Compound; Space group; System; Theory; Remark; Result; expt.
monoclinic AgCuSb₂Se₄; C2; -; r2SCAN+rVV10; without LO-TO splitting; highest-frequency Γ mode without LO–TO splitting 191 cm^-1; -
tetragonal LaAu₄; I4/mmm; -; r2SCAN; -; minimum optical phonon frequency ω_min at the Γ point (imaginary modes negative) 23.72 cm^-1; -
PbSnO3/La0.5Bi0.5ScO3 on La0.5Bi0.5ScO3(001); -; -; a dielectric-dependent hybrid+SOC; -; "Ev(PbSnO₃) - Ev(La₀.₅Bi₀.₅ScO₃) -0.114 eV; calculated bandgap of PbSnO₃ 3.020 eV; calculated bandgap of La₀.₅Bi₀.₅ScO₃ 3.841 eV"; -
orthorhombic rhodium oxyhydroxide; Pmn2₁; T = 600 K; r2SCAN; -; "median mean free path (MFP) of heat-conducting phonons 54 nm; median vg of heat-carrying phonons 3.8 km/s; median lifetime of heat-carrying phonons 14 ps"; -
Cs2CdGe4; F-43m; -; r2SCANh; -; volume 32.2 A^3/atom; -
tetragonal FeRhIr₂; P4/mmm; -; r2SCAN; -; "Fe 3d partial density of states at the Fermi level per eV per Fe atom 0.55; Rh 4d partial density of states at the Fermi level per eV per Rh atom 0.92; Ir 5d partial density of states at the Fermi level per eV per Ir atom 0.89"; -
Cd3AsCl2Br; Pm; -; B3LYP; -; calculated lowest direct bandgap 1.853 eV; -
CsK4CuO2Se; P4/mmm; +1.5% uniaxial strain along [001]; PBEsol; -; volume 28.6 A^3/atom; -
tetragonal Nb₄FeSi; P4/mcc; (100)-oriented surface, top layer a half-occupied layer of Si, then Nb; r2SCAN; -; vacuum work function 4.16 eV; -
tetragonal Ni₂PtAu; P4/nmm; -; r2SCAN; -; g(EF) 0.91 per eV per atom; -
tetragonal Mg₇NiO₈; P4/mmm; T = 300 K; r2SCAN+U; -; "lattice thermal conductivity along the a axis 36 W/mK; κL along b 36 W/mK; LTC along the c-axis 34 W/mK"; -
monoclinic C₈H₂ClIN₂S₂Se₂; Pc; -; r2SCAN+rVV10; -; "electric field gradient (EFG) Vzz at iodine nuclei 128 ×10²¹ V/m²; EFG asymmetry parameter η at the I site 0.04; magnitude of e²qQ/h at the I site 2127 MHz; highest ν_NQR(I) 638 MHz; electric field gradient (EFG) Vzz at chlorine nuclei 37.5 ×10²¹ V/m²; EFG asymmetry parameter η at the Cl site 0.08"; -
monoclinic Sr₂CaIrO₆; P2₁/c; -; r2SCAN; -; "calculated Eg (direct) 0.79 eV; calculated band gap including spin-orbit coupling 0.56 eV"; -
rhombohedral TlNdTe₂; R3̄m; -; r2SCAN+rVV10; 4f levels left out; "E_hull 0.0 meV/atom; calculated density 6.99 g/cm³; ΔEf with SOC -1.217 eV per atom"; density = 6.9 g/cm³ (α-NaFeO2 type, X-ray density)
cubic MgHg₃Te₄; P4̄3m; vacancy on the Mg sublattice; the study of a defect in DD-RSH-CAM (in r2SCAN+rVV10's lattice); -; "depth of the defect donor level below the conduction band edge (DD-RSH-CAM functional) 0.70 eV; defect acceptor level above the VBM (DD-RSH-CAM) 0.45 eV; depth of the deepest CTL from the closest band edge (DD-RSH-CAM functional) 0.45 eV"; -
tetragonal beryllium oxide; P4₂/mnm; uniaxial strain ε = +3% along [100]; Tersoff (force field); -; "strain energy Es 7.886 meV/atom; axial stress under uniaxial loading (tensile positive) 10.35 GPa"; -